hexagonal GaN, Sc dopant on a Ga site complexed with a Cd dopant on a Ga site by r2SCAN → E(-1/0) - E_VBM 0.20 eV
Al1 Li3 N2 (Ia-3), interstitial N by DD-RSH-CAM → E(+1/+2) - E_VBM 0.82 eV, E_CBM - E(+1/+2) 4.34 eV, E(0/+1) - E_VBM 2.22 eV, E_CBM - E(0/+1) 2.94 eV, E(-1/0) - E_VBM 3.43 eV, E_CBM - E(-1/0) 1.73 eV
amorphous LaAlO3, Ti on La's site, mean over sites by HSE06 (remark: this method failed its lab check; a learned potential made the glass) → E(0/+1) - E_VBM 3.56 eV, E_CBM - E(0/+1) 1.70 eV, E(-1/0) - E_VBM 4.71 eV, E_CBM - E(-1/0) 0.56 eV
Pt1 Sb1 Si1 (Pbca), H in an interstitial position by r2SCAN with HSE06 band edges → E(0/+1) - E_VBM 0.38 eV, E_CBM - E(0/+1) 0.01 eV
bixbyite In2O3 (Ia-3), F in an interstitial position complexed with a F dopant on an O site by HSE06 → E(0/+1) - E_VBM 0.32 eV, E_CBM - E(0/+1) 2.29 eV
barium tetragermanate-type BaSi4O9 (P321), K dopant on a Ba site by DD-RSH-CAM (remark: further charges may be stable) → E(-1/0) - E_VBM 2.22 eV, E_CBM - E(-1/0) 6.49 eV
Zn2TeSe (Cm), Se vacancy, site 2a at 0.93 0 0.29 by DD-RSH-CAM (remark: further charges may be stable) → E(0/+2) - E_VBM 1.05 eV, E_CBM - E(0/+2) 1.54 eV, E(-2/0) - E_VBM 1.97 eV, E_CBM - E(-2/0) 0.62 eV
As1 S1 (Pbcn), F dopant on a S site, site 8d at 0.13 0.12 0.45 by HSE06 → E(-1/+1) - E_VBM 0.72 eV, E_CBM - E(-1/+1) 0.49 eV